First-principles data

O18Pb2Se5V3 [Pnma, #62]; HSE06+D3 (remark: in its own antiferromagnetic order); total spin moment 0.00 μB per formula unit
BCo3Sr [Imma, #74]; DFT-LDA (remark: another spin order may be lower); total spin moment 3.21 μB per formula unit
AsCo2LaN [Cmcm, #63]; r2SCAN meta-GGA (remark: other calculations of this phase find no net moment); total spin moment 3.12 μB per formula unit
CrRh5V2 [Cm, #8]; r2SCAN+rVV10 (remark: another spin order may be lower); total spin moment 3.12 μB per formula unit
CdNTi2 [P6_3/mmc, #194]; r2SCAN meta-GGA; total spin moment 0.00 μB per formula unit
Sb2U [P4/nmm, #129]; r2SCAN meta-GGA; total spin moment 0.00 μB per formula unit
AgCs2H3 [P2_1/c, #14]; r2SCAN meta-GGA; total spin moment 0.00 μB per formula unit
FeTe4Zn3 [P-42m, #111]; DFT (PBEsol); total spin moment 0.00 μB per formula unit
CoPd2Ni [Pmm2]; RPBE (remark: another spin order may be lower); total spin moment 3.19 μB per formula unit
SrErF5 [P21/c]; r2SCAN+rVV10 (remark: 4f moments left out); total spin moment 0.00 μB per formula unit
As2BeKNi4 [P4/mmm, #123]; DFT (PBEsol); total spin moment 0.00 μB per formula unit
O3Rb2Sn2 [R-3m, #166]; r2SCAN meta-GGA; total spin moment 0.00 μB per formula unit
Y5CuPb3 [P63/mcm]; r2SCAN+rVV10; total spin moment 0.00 μB per formula unit
tetragonal Cu2S; r2SCAN+rVV10; total spin moment 0.00 μB per formula unit
F6Rb2Ti [P-3m1, #164]; r2SCAN+U; total spin moment 0.00 μB per formula unit
Zn16Se15Cl [Cm]; r2SCANh; total spin moment 0.00 μB per formula unit
ZrTe [P-6m2]; r2SCAN+rVV10; total spin moment 0.00 μB per formula unit
Co2PdPt [Pmmm, #47]; DFT (PBE) (remark: another spin order may be lower); total spin moment 4.56 μB per formula unit
ZrScFePd [I4/mmm]; r2SCAN+SOC (remark: another spin order may be lower); total spin moment 0.77 μB per formula unit
F3IMn2 [C2, #5]; r2SCAN+U; total spin moment 0.00 μB per formula unit
orthorhombic FeGdO3; r2SCAN+U; total spin moment 0.00 μB per formula unit
MgMn2Se3 [Cmcm]; mBJ; total spin moment 0.00 μB per formula unit
K2O3Pb2 [I2_13, #199]; r2SCAN+rVV10; total spin moment 0.00 μB per formula unit
Na3TeTl2 [P-3m1, #164]; DFT (PBE); total spin moment 0.00 μB per formula unit
MnO7Y3 [C222_1, #20]; r2SCAN meta-GGA; total spin moment 0.00 μB per formula unit
Cs4O5Sb2 [Cm, #8]; r2SCAN+rVV10; total spin moment 0.00 μB per formula unit
Pd5Tl3 [Pbcm, #57]; r2SCAN meta-GGA; total spin moment 0.00 μB per formula unit
Br6Pb4Se [Cm, #8]; r2SCAN+rVV10; total spin moment 0.00 μB per formula unit
K2NbP2 [Ibam, #72]; r2SCAN+rVV10 (remark: the magnetic order is undecided); total spin moment 0.00 μB per formula unit
MgMnPt2 [Cmmm]; DFT-LDA (remark: other calculations of this phase find no net moment); total spin moment 4.29 μB per formula unit
Fe3Ga [Immm, #71]; PBEsol+SOC; total spin moment 6.89 μB per formula unit
Cr6Hf4MnO32V [Cm, #8]; r2SCAN+rVV10; total spin moment 0.00 μB per formula unit